Simulation summary

Q: What does r²SCAN give for Pa2AlGe5 (P4/mmm)?
A: The unit-cell volume is 154.3 Å³ and the number of formula units Z is 1.

Q: What does rev-vdW-DF2 give for Pd2Ni4ZnCd5 (I4/mmm)?
A: The unit-cell volume is 363.2 Å³, the number of atoms in the cell is 24 and the volume per atom is 15.13 Å³.

Q: What does PET-OMat-S+D3(BJ) (machine-learned potential) give for CsBeBr3 (Cmc21) (remark: doubtful: it relaxed to a cell whose proportions differ from the given one's by over 8%)?
A: The unit-cell volume (20 atoms) is 645.3 Å³ and the volume per atom is 32.27 Å³.

Q: What does PBEsol give for ZrNbAl4 (F-43m)?
A: The unit-cell volume (Z = 4) is 394.2 Å³.

Q: What does r2SCAN+rVV10 give for Cu2ZnTiSe4 (I-4)?
A: The unit-cell volume is 346.7 Å³, the number of atoms in the cell is 16 and the volume per atom is 21.67 Å³.

Task: estimate the r²SCAN result for Cs2Zr7Ta2C6Bi4 (R-3).
Answer: unit-cell volume (hexagonal axes) 1404 Å³ and number of formula units Z 3

Q: What does PBEsol give for ZrGeSi2O8 (P3)?
A: The unit-cell volume is 225.9 Å³, the number of atoms in the cell is 12 and the volume per atom is 18.82 Å³.

Task: estimate the PBEsol result for lithium tungstate (R-3).
Answer: unit-cell volume (hexagonal axes) 1709 Å³ and number of formula units Z 18

Q: What does PBE give for TaRh2CuAl8 (Cmmm)?
A: The unit-cell volume (Z = 2) is 433.4 Å³.

Task: estimate the PET-OMat-S (machine-learned potential) result for CaEuSn4 (P2/m).
Answer: unit-cell volume (Z = 1) 185.5 Å³

Q: What does r²SCAN give for ScTi2Pd9 (P4/mmm)?
A: The unit-cell volume is 180.6 Å³ and the number of atoms in the cell is 12.

Task: estimate the r2SCAN+rVV10 result for BaCu2Te2 (Fddd).
Answer: unit-cell volume 1073 Å³, number of formula units Z 8 and volume per atom 26.83 Å³